DFT results

Sr2Sb2O7 in Imma, start: HSE06 by G0W0 from HSE06 (with r2SCAN's spin-orbit coupling added) => smallest direct quasiparticle gap from G0W0 on top of HSE06, including SOC 4.83 eV, smallest vertical gap relative to the band gap E$_g$, both from HSE06-based G₀W₀ with spin-orbit effects included 0.31 eV